Calculated properties

At the PBEsol+U level, monoclinic AgTeO4 (No. 14) shows a strongest infrared line of 464 cm-1, a strongest infrared line's intensity of 755 km/mol, a total infrared intensity of 4990 km/mol and a highest polar longitudinal frequency of 676 cm-1.